TDDFT on the F centre (PBE0, in an embedded cluster) predicts that Cs₂MgCl₄ (space group I4/mmm) has a mean F-band absorption energy E_abs from time-dependent DFT of 2.52 eV, a lowest F-center absorption energy (TDDFT) of 2.23 eV and a splitting of the F-center band components at the TD-DFT level of 0.44 eV.